Calculated properties

r2SCAN+U gives Cu3Fe2(SeO3)6 (space group P2_1/c, #14) an electron occupation of the 3d subshell per copper atom of 9.2, a normalized first moment of the occupied Cu 3d projected density of states about the VBM of -3.37 eV, an electron occupation of the 3d subshell per iron atom of 5.6, a normalized first moment of the occupied Fe 3d projected density of states about the VBM of -5.71 eV, an electron occupation of the 4p subshell per selenium atom of 2.1 and a normalized first moment of the occupied Se 4p projected density of states about the VBM of -4.90 eV.

r2SCAN predicts that HfSiTe (space group P4/nmm) has a bulk elastic modulus of 42 GPa.

r2SCAN+rVV10 predicts that C10H16O2 (space group Cc, #9) has an electron occupation of the 2p subshell per carbon atom of 2.9, a normalized first moment of the occupied C 2p projected density of states about the VBM of -4.36 eV, an electron occupation of the 1s subshell per hydrogen atom of 0.7, a normalized first moment of the occupied H 1s projected density of states about the VBM of -4.64 eV, an electron occupation of the 2p subshell per oxygen atom of 4.7 and a normalized first moment of the occupied O 2p projected density of states about the VBM of -3.54 eV.

HSE06 gives HfNbTe4 (space group C2/m, #12) a theoretical bandgap energy of 0.0 eV.